{"formula": "AgBr5", "sg": "P21/m", "xc": "HSE06", "calculated energy gap [eV]": 2.40}
{"formula": "CrHg3", "sg": "I4/mmm", "xc": "r2SCAN", "remark": "not the ground state", "calculated energy gap [eV]": 0.00}